NbWRu6Si4 (I4/mmm), at 6 GPa; HSE06 (remark: without LO-TO splitting); top optical phonon: 449 cm-1